DFT results

Q: What does r2SCAN+rVV10 give for AuGeTe [Pmn2$_{1}$, no. 31]?
A: The K$_{0}$ is 38 GPa.

Q: What does r2SCAN+rVV10 give for BaSc$_{4}$Ru$_{2}$Sb [Cmcm, no. 63] (no spin)?
A: The mass density is 5.60 g/cm3, the atomization energy per atom is 5.14 eV atom⁻¹ and the electronic DOS g(E$_{F}$) is 0.465 per eV per atom.

Task: estimate the r2SCAN+rVV10 result for a hexagonal Ta$_{5}$N$_{6}$(0001)/cubic praseodymium hexaboride (111) stack.
Answer: separation work 1.93 J m⁻², shortest interfacial contact distance 2.41 angstrom and work function of Ta$_{5}$N$_{6}$ minus that of PrB$_{6}$ -0.07 eV

Q: What does rVV10 give for PbBi$_{2}$S$_{4}$ [R$\bar{3}$m, no. 166] (on the lattice of CaBi2S4) (remark: without LO-TO splitting)?
A: The highest Γ-point phonon frequency is 255 1/cm.

Task: estimate the HSE06 result for As$_{4}$N$_{6}$O [Pnnm, no. 58] (on the lattice of P4N6O).
Answer: computed minimum direct band gap 3.944 eV and directionally averaged hole effective mass (harmonic mean) 1.844 mₑ

Task: estimate the r²SCAN result for the (010) surface of In2W3O12 [Pbcn] (ending in 4 O over W and 2 W).
Answer: surface energy σ 0.7 J m⁻²

Q: What does HSE06 give for Ca$_{3}$Co$_{3}$N$_{5}$ [P$\bar{1}$, no. 2]?
A: The computed band-gap energy is 0.7 eV.

Q: What does r2SCAN and r2SCAN+rVV10 give for HgCd$_{2}$S$_{3}$ [Cc, no. 9]?
A: The static dielectric constant is 12.

Q: What does r²SCAN give for Nb2PdTe4 [C2/m]?
A: The elastic shear modulus is 26.8 GPa, the E is 71.7 GPa, the Poisson's ratio ν is 0.34, the mass density is 7.91 g/cm3, the bulk modulus B is 72.3 GPa and the universal elastic anisotropy index is 1.6.

Q: What does r2SCAN+rVV10 give for a (10$\bar{1}$2)-oriented surface of cinnabar-type mercury selenide (Se termination above Hg, from the bulk band edges)?
A: The valence band maximum below the vacuum level is 5.7 eV.
In experiments on HgSe (F-43m), the surface ionisation energy is 5.8 eV (photoelectric threshold).

Q: What does r²SCAN give for MgHfPdCu [F$\bar{4}$3m, no. 216]?
A: The ε$_{2}$^inter(3 eV) is 10 and the ε$_{2}$^inter(5 eV) is 7.6.

Q: What does r²SCAN give for half-Heusler TiPdGe?
A: The a-axis lattice constant is 5.921 angstrom, the mass density is 7.260 g/cm3 and the mean nearest-neighbor separation is 2.564 angstrom.

Q: What does GGA-PBEsol give for rhombohedral antimony telluride?
A: The formation enthalpy is -0.1 eV atom⁻¹.
In experiments on Sb2Te3 (R-3m), the formation enthalpy is -56.5 kJ/mol (rhombohedral, 298 K).

Q: What does HSE06 + SOC give for conduction electrons in lanthanum pentaphosphide (LaP$_{5}$) [P2$_{1}$/m, no. 11]?
A: The Seebeck coefficient (1e+18 cm⁻³ doping, 900 K) is -132 μV K⁻¹, the Seebeck coefficient (1e+19 cm⁻³ doping, 900 K) is -372 μV K⁻¹, the Seebeck coefficient (1e+20 cm⁻³ doping, 900 K) is -244 μV K⁻¹ and the Seebeck coefficient (1e+21 cm⁻³ doping, 900 K) is -85 μV K⁻¹.

Task: estimate the GGA-PBEsol result for In$_{5}$NP$_{3}$As [Imm2, no. 44] (-3% uniaxial strain along [100], other dimensions held).
Answer: lowest optical phonon frequency at Γ (imaginary shown as negative) 39.17 1/cm

Task: estimate the HSE06 result for a random alloy of Ba0.1Sr0.9MoO4 [I41/a].
Answer: computed electronic band gap E$_{g}$ with SOC included 5.27 eV and computed band-gap bowing 0.09 eV

Q: What does r²SCAN give for HfSnO4 [Cmmm] (at 600 K)?
A: The a-axis lattice thermal conductivity is 12 W/(m·K), the lattice thermal conductivity along the b axis is 11 W/(m·K) and the lattice thermal conductivity along [001] is 21 W/(m·K).

Task: estimate the GGA-PBEsol result for In$_{2}$Al$_{2}$P$_{3}$Sb [R3m, no. 160] (-1% biaxial strain in the (11-20) plane).
Answer: DOS within ~0.2 eV of E$_{F}$ 0.092 states/eV per atom, strain-induced change in total energy 1.928 meV per atom and mean biaxial stress (tension positive) -1.202 GPa

Task: estimate the r2SCAN+U and HSE06 result for iron(II) titanate (FeTiO$_{3}$) [P1, no. 1].
Answer: maximum thickness-shear electromechanical coupling coefficient k² 0.7 %, largest effective e$_{31}$ of a substrate-clamped film 0.33 C m⁻² and energy-harvesting figure of merit FOM_max 0.7 GPa

Task: estimate the r2SCAN+rVV10 result for a trigonal calcium metaantimonate (10$\bar{1}$2)/cubic tin telluride (100) stack.
Answer: separation work 0.83 J m⁻², shortest interfacial contact distance 2.06 angstrom and interface dipole 0.96 eV

Q: What does r2SCAN with HSE06 band edges give for a native Mg interstitial (Mg$_{\mathrm{i}}$) in magnesite (magnesium carbonate) [R$\bar{3}$c, no. 167] (in the growth that favours it most) (remark: further charges may be stable)?
A: The defect formation energy ΔH$_{D}$,q (q = +2, E$_{F}$ = E$_{V}$) is -1.49 eV, the defect formation energy ΔH$_{D}$,q (q = +1, E$_{F}$ = E$_{V}$) is 1.76 eV and the defect formation energy ΔH$_{D}$,q (q = 0, E$_{F}$ = E$_{V}$) is 6.56 eV.

Q: What does r2SCAN+rVV10 give for NpPuCl$_{5}$ [P2$_{1}$/m, no. 11]?
A: The energy above the convex hull is 42 meV per atom, the atomization energy per atom is 4.59 eV atom⁻¹, the mass density is 5.92 g/cm3 and the formation energy per atom including spin-orbit coupling is -2.353 eV atom⁻¹.

Q: What does r²SCAN give for magnesium gallate (MgGa$_{2}$O$_{4}$) [R3m, no. 160]?
A: The K$_{0}$ is 187 GPa.
Experiment gives MgGa2O4 (spinel, Fd-3m) a bulk modulus of 192 GPa (single crystal, 298 K, derived from measured elastic stiffnesses).

Q: What does r2SCAN + SOC give for MgNi$_{4}$Rh [F$\bar{4}$3m, no. 216]?
A: The spin magnetization μ₀M is 0.48 T.